Calculated properties

PBE+D3(BJ) predicts that tetragonal ordered BaSe₀.₅S₀.₅ (space group P4/mmm) (remark: doubtful: it includes the strain energy of another functional's geometry) has an excess enthalpy over a mechanical mixture of Fm-3m BaS and Fm-3m BaSe of 13.05 meV atom⁻¹.